PbSi₄C₅ [R3m] was studied in SevenNet-l3i5 (machine-learned potential), where its unit cell volume (hexagonal axes) equals 356.7 Å³, its number of atoms in the cell equals 30 and its volume per atom equals 11.89 Å³.